Formula & Symmetry & Method & Remark & Result \\
\hline
Li₂NH (lithium imide) & P2₁/m & r2SCAN & - & magnetic moment 0.00 μB per formula unit \\
TaZrInN₄ & Ima2 & r2SCAN & - & total magnetic moment 0.00 μB per formula unit \\
CdI2-type iron(II) bromide & - & r2SCAN & other calculations of this phase find no net moment & magnetic moment 4.00 μB/formula unit \\
IrSi₄O₁₀ & P4/ncc & HSE06+D3 & another spin order may be lower & net magnetic moment 3.0 μB/formula unit \\
Mn₂Hf₃Si₄ & C2/m & r2SCAN & - & total spin moment 0.00 μB/formula unit \\
VTiO₃ & Pm-3m & r2SCAN & not the ground state & total spin moment 2.98 μB per formula unit \\
MnNi6Al & P4/mmm & r2SCAN & - & net moment 6.36 μB/formula unit \\
Ga₁₁ZnCo₄ & P2/m & PBEsol & - & total magnetic moment per formula unit 0.00 μB \\
MnFePtNi & P4mm & r2SCAN & another spin order may be lower & total spin moment 7.84 μB/formula unit \\
Fe₂Mg₂O₅ & Cmcm & r2SCAN & - & magnetic moment per formula unit 0.00 μB \\
CrS (chromium(II) sulfide) & P6₃/mmc & HSE06 & - & net moment 0.00 μB/formula unit \\
FeRuSrO₆ & P-31c & PBEsol & doubtful & net magnetic moment 0.00 μB per formula unit \\
SmNd₄N₄ & C2/m & r2SCAN & 4f moments left out & magnetic moment 0.48 μB/formula unit \\
RaNaP & P6₃/mmc & r2SCAN+rVV10 & - & net magnetisation per formula unit 0.00 Bohr magnetons \\
Cu₉Rb₂S₆ & Pm & r2SCAN & - & magnetic moment per formula unit 0.00 μB \\
Sn₁₅TiSr₁₆O₄₈ & I4/m & HSE06 & - & total spin moment per formula unit 0.00 μB \\
AlCd₂AgSe₂S₂ & Cm & r2SCAN+rVV10 & - & total magnetization 0.00 μB per formula unit \\
Cu₃Ni₆Ru₄Co₂ & C2/m & HSE06 & doubtful: the run may have ended in a false, metastable or unconverged electronic or spin state; another spin order may be lower & total spin moment 10.32 μB per formula unit \\
Ti3CrTe6 & R-3 & r2SCAN & - & total magnetic moment per formula unit 6.00 μB \\
MnHf₄P₆O₂₄ & R-3 & r2SCAN+U & - & total spin moment 5.00 μB/formula unit \\
AlFe₃Mo₃Ge & Pm & r2SCAN & another spin order may be lower & magnetic moment per formula unit 7.12 μB \\
Cu₅CoPt₄ & C2/m & LDA+SOC & another spin order may be lower & magnetic moment 2.47 μB/formula unit \\
GaHfSb & I4/mmm & r2SCAN & - & total spin moment per formula unit 0.00 μB \\
HfP (hafnium phosphide) & Fm-3m & PBEsol & - & total spin moment per formula unit 0.00 μB \\
IrGd₂O₅ & Immm & r2SCAN & the magnetic order is undecided & total spin moment 0.00 μB/formula unit \\
MgBa₂AsP & C2/m & r2SCAN & - & magnetic moment 0.00 μB/formula unit \\
Ru₄Y₄O₁₃F & Imm2 & r2SCAN & - & magnetic moment 0.00 μB per formula unit \\
CuBF₅ & P4/n & r2SCAN & - & total spin moment per formula unit 0.00 μB \\
BiMgLa₂ & Fm-3m & r2SCAN & the magnetic order is undecided & net magnetic moment 0.00 μB/formula unit \\
ULiRbTe₃ & Cmcm & r2SCAN+rVV10 & - & total spin moment 0.00 μB per formula unit \\
YTiTaO6 & P312 & r2SCAN & - & magnetic moment 0.00 μB per formula unit \\
delta-yttrium sulfide & - & r2SCAN+rVV10 & - & net magnetisation per formula unit 0.00 Bohr magnetons \\